Crystal, Symmetry, Theory, Result
Al3InAs4, P-43m, vdW-DF-C09, unit cell volume 195.9 Å³; number of formula units Z 1
Ru2GaP, P21, PET-MAD-S 1.6+D3(BJ) (machine-learned potential), cell volume 108.8 Å³; number of formula units Z 2; volume per atom 13.60 Å³